First-principles data

| compound | symmetry | functional | result |
|---|---|---|---|
| intermetallic Sr2Rh3Sn4 | Fmmm | r²SCAN | Rh 4d orbital occupancy per atom 8.5; normalized first moment of the occupied Rh 4d projected density of states about E_F -2.21 eV; Sn 5s orbital occupancy per atom 1.6; normalized first moment of the occupied Sn 5s projected density of states about E_F -7.24 eV; Sn 5p orbital occupancy per atom 2.8; normalized first moment of the occupied Sn 5p projected density of states about E_F -2.70 eV |
| intermetallic Ti10VBi5 | I422 | r²SCAN | Bi 6p orbital occupancy per atom 3.8; normalized first moment of the occupied Bi 6p projected density of states about E_F -3.79 eV |
| intermetallic CrFe3Pd12 | P4/mmm | r²SCAN | Cr 3d orbital occupancy per atom 4.8; normalized first moment of the occupied Cr 3d projected density of states about E_F -1.68 eV; Fe 3d orbital occupancy per atom 6.3; normalized first moment of the occupied Fe 3d projected density of states about E_F -4.05 eV; Pd 4d orbital occupancy per atom 9.3; normalized first moment of the occupied Pd 4d projected density of states about E_F -2.94 eV |
| intermetallic Sc3ZrPt2 | Pmc2_1 | r²SCAN | Sc 3d orbital occupancy per atom 1.8; normalized first moment of the occupied Sc 3d projected density of states about E_F -1.93 eV; Zr 4d orbital occupancy per atom 3.0; normalized first moment of the occupied Zr 4d projected density of states about E_F -2.04 eV; Pt 5d orbital occupancy per atom 8.9; normalized first moment of the occupied Pt 5d projected density of states about E_F -3.95 eV |
| francium potassium cadmium fluoride Fr3KCd2F9 | P-3m1 | r²SCAN | K 3p orbital occupancy per atom 6.0; normalized first moment of the occupied K 3p projected density of states about E_F -9.85 eV; Cd 4d orbital occupancy per atom 9.8; normalized first moment of the occupied Cd 4d projected density of states about E_F -5.50 eV; F 2p orbital occupancy per atom 5.7; normalized first moment of the occupied F 2p projected density of states about E_F -1.49 eV |
| CrB-type NdPt | - | r²SCAN | Nd 5d orbital occupancy per atom 2.1; normalized first moment of the occupied Nd 5d projected density of states about E_F -2.69 eV; Pt 5d orbital occupancy per atom 9.0; normalized first moment of the occupied Pt 5d projected density of states about E_F -3.31 eV |
| yttrium rhodium antimonide YRhSb | Pnma | r²SCAN | Y 4d orbital occupancy per atom 2.1; normalized first moment of the occupied Y 4d projected density of states about E_F -2.51 eV; Rh 4d orbital occupancy per atom 8.5; normalized first moment of the occupied Rh 4d projected density of states about E_F -2.41 eV; Sb 5s orbital occupancy per atom 1.4; normalized first moment of the occupied Sb 5s projected density of states about E_F -10.23 eV |
| La4CoC | P2/m | r2SCAN+rVV10 | La 5d orbital occupancy per atom 2.2; normalized first moment of the occupied La 5d projected density of states about E_F -1.70 eV; La 4f orbital occupancy per atom 0.2; normalized first moment of the occupied La 4f projected density of states about E_F -1.61 eV; Co 3d orbital occupancy per atom 7.9; normalized first moment of the occupied Co 3d projected density of states about E_F -1.93 eV |
| intermetallic YMn6Ga2Sn4 | P6/mmm | r²SCAN | Y 4d orbital occupancy per atom 2.3; normalized first moment of the occupied Y 4d projected density of states about E_F -2.33 eV; Mn 3d orbital occupancy per atom 5.6; normalized first moment of the occupied Mn 3d projected density of states about E_F -2.91 eV; Ga 4s orbital occupancy per atom 1.3; normalized first moment of the occupied Ga 4s projected density of states about E_F -6.91 eV |
| lanthanum nickel silicide La2Ni3Si | P6_3/mmc | r²SCAN | La 5d orbital occupancy per atom 2.5; normalized first moment of the occupied La 5d projected density of states about E_F -2.51 eV; La 4f orbital occupancy per atom 0.3; normalized first moment of the occupied La 4f projected density of states about E_F -1.62 eV; Ni 3d orbital occupancy per atom 8.8; normalized first moment of the occupied Ni 3d projected density of states about E_F -1.90 eV |
| rubidium rhodium iridium antimonide RbRhIrSb2 | I-4m2 | r2SCAN+rVV10 | Sb 5s orbital occupancy per atom 1.7; normalized first moment of the occupied Sb 5s projected density of states about E_F -10.07 eV; Sb 5p orbital occupancy per atom 3.5; normalized first moment of the occupied Sb 5p projected density of states about E_F -3.77 eV |
| intermetallic NiRhPd6 | P4/mmm | r²SCAN | Ni 3d orbital occupancy per atom 8.7; normalized first moment of the occupied Ni 3d projected density of states about E_F -1.95 eV; Rh 4d orbital occupancy per atom 8.2; normalized first moment of the occupied Rh 4d projected density of states about E_F -2.46 eV; Pd 4d orbital occupancy per atom 9.3; normalized first moment of the occupied Pd 4d projected density of states about E_F -2.88 eV |